Calculated properties

DFT-LDA predicts that the (10-10) face of Y3ZnGa3Ge2 [No. 189] (6.1 Å thick) has a DOS within ~0.2 eV of E_F of 0.324 states/eV per atom.

r2SCAN+SOC predicts that Ca3IrIn3Ge2 [No. 189] has a DOS within ~0.2 eV of E_F of 0.599 states/eV per atom.

WC gives BaScB2O6 [No. 148] a DOS within ~0.2 eV of E_F of 0.504 states/eV per atom.

r²SCAN gives TiAg [Pmma] a DOS within ~0.2 eV of E_F of 0.733 states/eV per atom, a mean carrier speed at the Fermi energy of 3.855 10⁵ m/s, a spin polarisation of the electronic states near the Fermi level of -2.96 % and a maximum atom-resolved spin moment of 1.170 μ_B.

optB88-vdW predicts that ZrCoNi [No. 63] has a DOS within ~0.2 eV of E_F of 0.877 states/eV per atom.

SG4 predicts that Sc4AlGa3 [Cm] has a DOS within ~0.2 eV of E_F of 0.984 states/eV per atom.

vdW-DF3-opt2 gives a free-standing 2D crystal of h-ditungsten trinitride (number of layers: 1) a DOS within ~0.2 eV of E_F of 0.409 states/eV per atom.

BEEF-vdW predicts that Mg4Au3Sb [No. 139] has a DOS within ~0.2 eV of E_F of 0.269 states/eV per atom.

DFT-LDA predicts that Nb5Pd [No. 65] (under biaxial strain of +2% in the (010) plane) has a DOS within ~0.2 eV of E_F of 0.899 states/eV per atom.

GGA-PBEsol gives CeZnMg [No. 194] a DOS within ~0.2 eV of E_F of 2.237 states/eV per atom, a spin polarisation of the electronic states near the Fermi level of 54.21 % and a maximum atom-resolved spin moment of 0.724 μ_B.

WC predicts that Al2GaP2As [No. 107] (under biaxial strain of +1.5% in the (110) plane) has a DOS within ~0.2 eV of E_F of 0.444 states/eV per atom.

r²SCAN predicts that TaVSi [No. 74] has a DOS within ~0.2 eV of E_F of 0.636 states/eV per atom, a ħω_p (directional average) of 3.434 eV and an orientation-averaged ρλ product of 14.38 10⁻¹⁶ Ω m².

WC gives RuSn2 [P4/mmm] a DOS within ~0.2 eV of E_F of 0.516 states/eV per atom and a mean carrier speed at the Fermi energy of 2.851 10⁵ m/s.

r²SCAN predicts that Zr5Te4 [No. 87] ([100] axis strained uniaxially by +3%) has a DOS within ~0.2 eV of E_F of 0.611 states/eV per atom, an E(ε) − E(0) of 4.622 meV atom⁻¹ and a uniaxial normal stress (compression negative) of 1.887 GPa.

HSE predicts that ordered Hf0.25Zr0.75B [No. 8] has a DOS within ~0.2 eV of E_F of 0.396 states/eV per atom.

LDA (VWN) predicts that 1T-vanadium diselenide ([0001] axis strained uniaxially by +2%) has a DOS within ~0.2 eV of E_F of 0.728 states/eV per atom, a mean carrier speed at the Fermi energy of 2.867 10⁵ m/s, a spin polarisation of the electronic states near the Fermi level of -0.03 % and a maximum atom-resolved spin moment of 0.443 μ_B.